First-principles data

Crystal  Symmetry  System  Theory  Remark  Result  experimental value
NaAlC2O6  R-3  -  r²SCAN  -  density 2.92 g/cm³; energy above competing phases -73 meV/atom; cohesive energy 5.76 eV/atom  -
C7H6N2S  P21/m  -  r2SCAN+rVV10  -  mean phonon frequency (C) 869 cm-1; mean phonon frequency (H) 1662 cm-1; mean phonon frequency (N) 775 cm-1; mean phonon frequency (S) 245 cm-1  -
In3AgAs2Te2  P-4m2  -  HSE06 + SOC  -  hole mass in the heaviest direction 0.61 m_e; hole density of states mass 0.27 m_e; effective density of valence states at 300 K 3.6e+18 per cm³  -
cesium cyanide (CsCN)  Pmmn  -  LDA  -  energy of formation -0.25 eV/atom  CsCN (Pm-3m): formation enthalpy = -121 kJ/mol, or -0.418 eV/atom (298.15 K)
Hf2NiN2  I4/mmm  -  r²SCAN  -  states at the Fermi level per eV per atom of its element (Ni 3d) 0.58; states at the Fermi level per eV per atom of its element (Hf 5d) 0.42; states at the Fermi level per eV per atom of its element (N 2p) 0.052  -
bismuth scandate (BiScO3)  R3m  -  r²SCAN  signs depend on the cell's orientation  second-harmonic coefficient (d33) -6.52 pm/V; second-harmonic coefficient (d31) -6.17 pm/V; second-harmonic coefficient (d22) 0.47 pm/V  -
PdTh2  I4/mcm  -  r²SCAN  -  elastic constant (C11) 134 GPa; elastic constant (C12) 83.7 GPa; elastic constant (C13) 61.0 GPa; elastic constant (C33) 106 GPa; elastic constant (C44) 25.7 GPa; elastic constant (C66) 7.5 GPa  -
MgSrBaP2  Cmc21  -  r2SCAN+rVV10 and r2SCAN  -  largest longitudinal e 0.42 C/m²; largest longitudinal d 9.6 pC/N; largest shear d 19.6 pC/N; size of hydrostatic d 2.4 pC/N; largest longitudinal g 70.2 mV m/N; largest thickness coupling k2 2.0 %  -
PtHf3S4Se4  Cm  neutral Se vacancy defect (Vac_Se) (site 3 of 4), 24-atom cell, from the pure elements  rev-vdW-DF2  -  defect formation energy 1.74 eV  -
CsTlCdCl6  P312  -  r2SCAN+rVV10 shifted to the HSE06 gap  -  onset of direct absorption at 1 per μm 3.94 eV; theoretical onset above band gap 0.20 eV; onset of direct absorption at 10 per μm 4.23 eV; direct absorption at 589 nm 0.00 per μm; efficiency of an ideal solar cell 0.5 μm thick by direct absorption 0.1 %  -
TiSc3N4  Cmmm  -  r²SCAN  -  plasma frequency 4.69 eV; rms Fermi velocity 7.15 ×10⁵ m/s; resistivity times mean free path 16.1 ×10⁻¹⁶ Ω m²; lowest plasma frequency 4.63 eV; highest plasma frequency 4.77 eV; resistivity times mean free path along best axis 15.6 ×10⁻¹⁶ Ω m²  -
FeTlRb2O4  I-4  -  r²SCAN  not the ground state  mean electron mass 0.31 m_e  -